First-principles data

CuV(PO4)2 (P2_1/m), T = 300 K; DFT (r2SCAN); median free path (heat carriers) 38 nm; median speed (heat carriers) 3.1 km/s; median lifetime (heat carriers) 11 ps